{"compound": "Ti3V13", "space_group": "Amm2", "method": "r²SCAN", "Ti 3d partial density of states at the Fermi level per eV per Ti atom": 1.02, "V 3d partial density of states at the Fermi level per eV per V atom": 1.01}
{"compound": "HfNb3CN2", "space_group": "C2", "system": "Si replacing C, sublattice concentration 1/5", "method": "r²SCAN", "lattice parameter a [Å]": 6.372, "unit-cell parameter b [Å]": 8.905, "length of lattice vector c [Å]": 4.485, "mean dopant–neighbour distance over the 6 closest atoms [Å]": 2.391, "relative change in volume per atom [%]": 3.216}
{"compound": "HgZn2Te3", "space_group": "Imm2", "method": "vdW-DF3-opt2", "calculated lowest direct bandgap [eV]": 0.281}
{"compound": "Ti2MoGe2Si4", "space_group": "C222", "system": "(100) plane strained biaxially by -1.5%", "method": "r²SCAN", "average volume per atom [A^3/atom]": 14.0}
{"compound": "Ba2Pt4Ga3Ge", "space_group": "P-4m2", "method": "r²SCAN", "average volume per atom [A^3/atom]": 21.0}
{"compound": "Pd6Zn5Si", "space_group": "Immm", "method": "r²SCAN", "free-carrier plasma energy without interband screening [eV]": 6.00, "minimum unscreened plasma energy over polarizations [eV]": 5.05, "lowest volume plasmon energy E_p [eV]": 14.91, "localized surface plasmon resonance quality factor −ε_1/ε_2 at 633 nm": 0.94, "solar energy absorption of an opaque layer [%]": 32, "luminous transmittance T_lum for a 10 nm thin film [%]": 45}
{"compound": "NaEuP2O7", "space_group": "P21/c", "method": "r²SCAN", "EFG V_zz (Na) [×10²¹ V/m²]": 0.93, "EFG asymmetry (Na)": 0.63, "size of the Na NMR quadrupolar coupling C_Q [MHz]": 2.33, "highest Na NQR frequency [MHz]": 1.24}
{"compound": "SrSc2S4", "space_group": "Pnma", "system": "Mn replacing Sc, Wyckoff site 4c, atomic coordinates 0.08, 0.25, 0.9", "method": "r2SCAN with HSE06 band edges", "number of unpaired spins in charge state +1": 3, "number of unpaired spins in charge state 0": 4, "number of unpaired spins in charge state -1": 5}
{"compound": "Ni5Ga3 on GaN(000-1)", "method": "r²SCAN", "interface energy per unit area [J/m²]": 1.62}
{"compound": "ordered Mo0.5W0.5O3", "space_group": "Cmm2", "method": "PBE0", "calculated electronic band gap [eV]": 3.23}
{"compound": "BaAu2S2", "space_group": "I41/amd", "system": "(001) surface, half a layer of BaS2 termination above 2 Au", "method": "r2SCAN+rVV10", "surface relaxation Δz of the outer Ba atoms (relative to the slab center, outward positive) [Å]": -0.17, "surface relaxation Δz of the outer S atoms (relative to the slab center, outward positive) [Å]": -0.03}
{"compound": "EuIrIn4", "space_group": "Cmcm", "method": "r²SCAN", "Eu 5d orbital occupancy per atom": 1.8, "E_F-referenced center of mass of the occupied Eu 5d partial DOS [eV]": -2.63, "Eu 4f orbital occupancy per atom": 6.8, "E_F-referenced center of mass of the occupied Eu 4f partial DOS [eV]": -0.34, "Ir 5d orbital occupancy per atom": 8.2, "E_F-referenced center of mass of the occupied Ir 5d partial DOS [eV]": -2.31}
{"compound": "Na3Ca3AlP4", "space_group": "P63mc", "method": "r²SCAN", "electron Fröhlich coupling constant": 1.10, "electron-polaron binding energy E_b [meV]": 40, "conduction-band polaron mass [m_0]": 0.54, "Fröhlich electron-phonon coupling parameter for holes": 1.32, "stabilisation energy of the hole polaron [meV]": 48, "hole effective mass including the polaron correction [m_0]": 0.69}
{"compound": "Sc2VGaC", "space_group": "P4/mmm", "method": "r²SCAN", "compression modulus [GPa]": 119}
{"compound": "AgCuIn2Te4", "space_group": "I-4", "method": "r2SCAN+rVV10", "ΔE_hull [meV atom⁻¹]": 3, "cohesive energy of the solid [eV per atom]": 3.15, "theoretical density [g/cm^3]": 5.99, "ΔE_f with SOC [eV per atom]": -0.320}
{"compound": "K2TiOSe2", "space_group": "C2/m", "method": "HSE06", "calculated electronic band gap [eV]": 3.00}